First-principles data

Q: What does r2SCAN give for monoclinic Y2NiOsO6 (P21/c)?
A: The density is 7.67 g/cc, the energy relative to competing phases is 45 meV per atom and the energy of cohesion is 6.30 eV per atom.

Task: estimate the r2SCAN result for Sm2Zn6As7 (P3m1).
Answer: density 6.07 g/cc and electronic DOS g(E_F) 0.204 per eV per atom

Q: What does r2SCAN give for hexagonal SrCu2In3 (P6/mmm)?
A: The density is 7.07 g/cc, the energy relative to competing phases is 73 meV per atom, the energy of cohesion is 3.05 eV per atom and the electronic DOS g(E_F) is 0.32 per eV per atom.

Task: estimate the r2SCAN+rVV10 result for orthorhombic ScO(OH) (scandium oxide hydroxide) (Cmc21).
Answer: density 3.09 g/cc, energy relative to competing phases 15 meV per atom and energy of cohesion 5.91 eV per atom
Experimentally, ScO(OH) (orthorhombic, Cmcm) has a density of 3020 kg/m³.

Q: What does r2SCAN+U give for FeTiO3 (Pna21)?
A: The density is 4.93 g/cc.
In experiments on FeTiO3 (ilmenite, R-3), the density is 4.79 g/cm³.

Q: What does r2SCAN+U give for tetragonal CrTaSiO6 (P42nm)?
A: The density is 6.74 g/cc.

Task: estimate the r2SCAN result for tetragonal AcGa2Si2 (I4/mmm).
Answer: density 6.72 g/cc, energy of cohesion 4.01 eV per atom and electronic DOS g(E_F) 0.38 per eV per atom

Q: What does r2SCAN+rVV10 give for monoclinic SnHPO3 (stannous phosphite) (Cc)?
A: The density is 3.94 g/cc, the energy relative to competing phases is 5 meV per atom and the energy of cohesion is 4.65 eV per atom.

Task: estimate the r2SCAN result for hexagonal Ni2SnSb (P-6m2).
Answer: density 8.74 g/cc, energy relative to competing phases -9 meV per atom, energy of cohesion 4.03 eV per atom and electronic DOS g(E_F) 0.49 per eV per atom

Q: What does r2SCAN give for tetragonal Dy2MgSi2 (P4/mbm)?
A: The density is 6.25 g/cc, the energy relative to competing phases is -52 meV per atom and the electronic DOS g(E_F) is 0.28 per eV per atom.

Q: What does r2SCAN+rVV10 give for orthorhombic PtWO4 (Cmmm)?
A: The density is 8.94 g/cc, the energy relative to competing phases is 273 meV per atom and the energy of cohesion is 5.77 eV per atom.

Q: What does r2SCAN+rVV10 give for orthorhombic RbBi2CuSe3S (Cmcm)?
A: The density is 6.42 g/cc and the energy of cohesion is 3.26 eV per atom.